When Sc3C2 [R-3m] is calculated with r²SCAN+rVV10, the E_hull is 52 meV atom⁻¹, the E_coh is 6.21 eV per atom, the DOS at the Fermi level is 0.26 per eV per atom, the unenhanced Sommerfeld coefficient γ is 3.10 mJ/(mol K²) and the ρ is 3.17 g/cc.

When MgTiIrPt [I-4m2] is calculated with PBEsol+DMFT, the Sommerfeld coefficient is 2.852 mJ/(mol K²).